Simulation summary

PET-OMAD-S+D3(BJ) (machine-learned potential) run on omeiite (OsAs2) finished: unit cell volume (Z = 2) = 98.31 Å³, volume per atom = 16.38 Å³
CHGNet 0.3.0 (machine-learned potential) run on orthorhombic MgZrTiO5 (space group #38) finished: unit cell volume (32 atoms) = 410.6 Å³
r2SCAN run on monoclinic Mg3CoF8 (space group #12) finished: unit cell volume = 262.6 Å³, number of atoms in the cell = 24
PBEsol run on Zr6CN5 (space group P-31m) finished: unit cell volume (12 atoms) = 143.3 Å³
HSE06 run on NiTeO3 (space group Pnma) finished: unit cell volume (20 atoms) = 233.2 Å³, volume per atom = 11.66 Å³
HSE06 run on SrCoAl2 (space group Cmcm) finished: unit cell volume (16 atoms) = 329.6 Å³, volume per atom = 20.60 Å³
PET-OMAD-S (machine-learned potential) run on rhombohedral GaAlTe3 (space group #161) finished: unit cell volume (hexagonal axes) = 805.6 Å³, number of formula units Z = 6
r2SCAN+rVV10 run on monoclinic Zr2TeBr6 (space group #12) finished: unit cell volume (36 atoms) = 1159 Å³
r2SCAN run on orthorhombic ScAuCu (space group #63) finished: unit cell volume (Z = 4) = 207.0 Å³
r2SCAN run on triclinic BaLaZnNbO6 (space group #1) finished: unit cell volume = 132.6 Å³, number of formula units Z = 1, volume per atom = 13.26 Å³
r2SCAN+U run on cubic Ca2Os2O7 (space group #227) finished: unit cell volume = 1079 Å³, number of atoms in the cell = 88
r2SCAN run on trigonal Sc4TiMnNi6 (space group #164) finished: unit cell volume (12 atoms) = 174.6 Å³